Within DFT-r2SCAN, the C_{O}–Si_{Ga} complex in monoclinic gallium oxide (remark: C_O–Si_Ga(+5) may not be converged) is found to have a binding energy of the complex (energy cost of separating the pair) for (C_{O}-Si_{Ga})^5+ formed from C_{O}^4+ + Si_{Ga}^1+ of -0.94 eV.